DFT results

LuCrO4 [I41/amd] (double counting: following, kelvin: 600) was studied in r²SCAN+DMFT at 600 K, where its relative DMFT spectral weight of the magnetic ions at the poorer gap edge (taken as 0 for no gap or a gap set by a wide band) equals 0.00 %.